DFT results

At the r2SCAN+U level, monoclinic ZnMn4Fe2O7 (C2/m, no. 12) shows a unit cell volume of 296.5 Å³ and a number of formula units Z of 2.
According to LDA, Ca2MgNP (P4/mmm) has a unit cell volume (Z = 1) of 89.35 Å³ and a volume per atom of 17.87 Å³.
According to r2SCAN+rVV10, SbAsSe3 (Pnma) has a unit cell volume (20 atoms) of 527.4 Å³.
At the r2SCAN level, hexagonal cuprous cyanide (P63mc, no. 186) shows a unit cell volume (Z = 2) of 74.34 Å³.
At the r2SCAN level, orthorhombic Ti4BeN2 (Cmcm, no. 63) shows a unit cell volume (Z = 4) of 324.2 Å³.
At the PBE level, bixbyite scandium(III) oxide shows a unit cell volume of 968.5 Å³, a number of atoms in the cell of 80 and a volume per atom of 12.11 Å³.
According to MACE-MPA-0 (machine-learned potential), tetragonal Sc4ZrAg5 (P4/mmm, no. 123) has a unit cell volume (10 atoms) of 204.7 Å³.
At the r2SCAN level, hexagonal Hf6CrAs2 (P-62m, no. 189) shows a unit cell volume of 172.2 Å³ and a number of atoms in the cell of 9.
At the PET-OMat-S (machine-learned potential) level, cubic Y4Pd3PtBi4 (P-43m, no. 215) shows a unit cell volume of 306.2 Å³, a number of formula units Z of 1 and a volume per atom of 25.52 Å³.
According to LAK, tetragonal Cs5AuO2Te (P4/mmm, no. 123) has a unit cell volume of 362.8 Å³ and a number of atoms in the cell of 9.
At the r2SCAN level, BaSrTiTe2Se2 (P21) shows a unit cell volume (14 atoms) of 486.0 Å³.
According to PBEsol, orthorhombic TiCoNi2Al2 (Amm2, no. 38) has a unit cell volume (Z = 2) of 146.8 Å³ and a volume per atom of 12.23 Å³.
According to PET-OMat-S (machine-learned potential), hexagonal Ta2NbN3 (P-62c, no. 190) has a unit cell volume (Z = 2) of 139.7 Å³ and a volume per atom of 11.64 Å³.
At the r2SCAN level, Ta2Ru3In (P4/mmm) shows a unit cell volume of 95.83 Å³ and a number of atoms in the cell of 6.
According to PBEsol, cubic Co2InGe (Fm-3m, no. 225) has a unit cell volume (Z = 4) of 212.8 Å³.
According to r2SCAN+SOC, bcc tantalum metal has a unit cell volume (2 atoms) of 36.12 Å³ and a volume per atom of 18.06 Å³.